Simulation summary

orthorhombic Sr4(CN2)N2 (space group Pnma), electrons in the conduction band by r2SCAN+SOC -> maximum S²σ/τ at 300 K 2.8 ×10¹⁰ W/(m K² s), maximum S²σ/τ at 600 K 7.2 ×10¹⁰ W/(m K² s), maximum S²σ/τ at 900 K 11 ×10¹⁰ W/(m K² s)
tetragonal CdZnTe2 (space group I-42d), In_Cd center by r2SCAN+rVV10 with HSE06 band edges -> number of unpaired spins in charge state +1 0.00, number of unpaired spins in charge state 0 1, number of unpaired spins in charge state -1 0.00
monoclinic InVBr4 (space group C2/m) by r2SCAN+U+rVV10 -> In local moment -0.28 Bohr magnetons, V local moment 2.49 Bohr magnetons
monoclinic CsTlPb (space group Cm) by r2SCAN meta-GGA (remark: without LO-TO splitting) -> highest-frequency Γ mode without LO–TO splitting 110 cm-1
CaLa2Ga2 (space group P4/mbm) by r2SCAN meta-GGA -> occupation n_4p per Ga atom 2.4, DOS-weighted average of E − EF over occupied Ga 4p states -1.00 eV
rhombohedral KIn2Cu3P2 (space group R-3m) by HSE06 hybrid DFT -> atomic volume 21.2 Å^3/atom
cubic RbK2RhH6 (space group Fm-3m) by r2SCAN meta-GGA -> Vzz(Rb) 0.00 ×10²¹ V/m², Vzz(K) 0.00 ×10²¹ V/m², Vzz(Rh) 0.00 ×10²¹ V/m², Vzz(H) 1.24 ×10²¹ V/m², ηQ(H) 0.00, H quadrupolar coupling constant CQ (absolute value) 0.086 MHz
orthorhombic Hf3AlC(150) surface (space group Cmcm) by r2SCAN meta-GGA -> surface energy γ 2.18 J m⁻²
hexagonal RbAgSe (space group P6_3/mmc) by r2SCAN+rVV10 -> Vzz(Rb) -2.47 ×10²¹ V/m², ηQ(Rb) 0.00, Rb quadrupolar coupling constant CQ (absolute value) 7.96 MHz, maximum rubidium nuclear quadrupole resonance (NQR) frequency 3.98 MHz, Vzz(Ag) 19.8 ×10²¹ V/m², ηQ(Ag) 0.00
tetragonal Co3TlAl2 (space group P4/mmm) by HSE12 -> elastic constant C33 276.1 GPa, elastic constant C44 79.53 GPa, VRH Poisson's ratio 0.269, longitudinal sound velocity vl (polycrystalline) 5.570 km/s, speed of sound (shear waves, polycrystal) 3.132 km/s, θD from the mean sound velocity 446.5 K
orthorhombic TaNbP2O10 (space group Amm2) by GGA-PBEsol -> lowest optical phonon frequency at Γ (imaginary shown as negative) 48.44 cm-1, mean electronic dielectric constant ε∞ 3.777, directionally averaged long-wavelength refractive index 1.944
tetragonal Ca2Mg2GeSi (space group P4mm), N_Ge center by r2SCAN with HSE06 band edges -> ε(+/0) − Ev 0.36 eV, donor ionization energy (+/0) 0.14 eV
PS3F (space group Pc) by r2SCAN+rVV10 -> modulus of elasticity in shear 4.9 GPa, Young's modulus (Y) 13.0 GPa, Poisson's coefficient ν 0.32, density ρ 2.17 g/cm^3, bulk modulus −V(∂P/∂V) 11.6 GPa, Ranganathan–Ostoja-Starzewski anisotropy index 3.4
Ti3Ni2Ga (space group P4/mmm) by GGA-PBEsol -> D(E) averaged from about 0.2 eV below to about 0.2 eV above EF 1.085 states/eV per atom, Hill shear modulus 44.97 GPa, modulus of elasticity (Hill average) 122.6 GPa, elastic constant C11 179.5 GPa, elastic constant C12 121.7 GPa, elastic constant C13 135.4 GPa
TlSO3F (space group Pnma) by r2SCAN meta-GGA -> modulus of elasticity in shear 7.9 GPa, Young's modulus (Y) 21.4 GPa, Poisson's coefficient ν 0.35, density ρ 5.18 g/cm^3, bulk modulus −V(∂P/∂V) 22.9 GPa, Ranganathan–Ostoja-Starzewski anisotropy index 1.3
C14H34N4O4 (space group P-1) by r2SCAN+rVV10 -> incompressibility 18 GPa
monoclinic MoFePt4 (space group C2/m) by r2SCAN meta-GGA -> elastic constant C44 92.9 GPa, elastic constant C55 117 GPa, elastic constant C66 126 GPa, elastic constant C15 27.2 GPa, elastic constant C25 -50.4 GPa, elastic constant C35 6.3 GPa
pre-perovskite PbTiO3 (space group I4/m), N_O center, 8h site at (0.03, 0.6, 0) by r2SCAN with HSE06 band edges -> zero-phonon energy for electron capture at a centre of charge 0 2.56 eV, average vibrational quantum for electron capture by a centre of charge 0 64 meV, luminescence band maximum for radiative capture of an electron by the defect with charge 0 1.61 eV
rhombohedral LiAlSnPbO6 (space group R3) by HSE12+SOC (remark: doubtful: it includes the strain energy of another functional's geometry) -> alloy formation enthalpy from the R3 parent compounds LiAlPb2O6 and LiAlSn2O6 -3.702 meV per atom
type-II clathrate Ge by HSE06 hybrid DFT -> theoretical VBM–CBM gap 1.42 eV
hexagonal Ni2NbAl (space group P6_3/mmc) by r2SCAN meta-GGA -> first-neighbor distance r(Ni–Al) 2.41 Å, first-neighbor distance r(Ni–Nb) 2.57 Å
orthorhombic MgCdSb4 (space group F222), temperature: 300 by r2SCAN+rVV10 -> lattice thermal conductivity along the c axis at 300 K (BTE, r2SCAN) 2.93 W/m·K
monoclinic Ti2SSe3 (space group Pm) by mTASK -> D(E) averaged from about 0.2 eV below to about 0.2 eV above EF 0.056 states/eV per atom
Co3Ru4Cu5 (space group P3m1) by r2SCAN meta-GGA -> heat of formation 0.16 eV per atom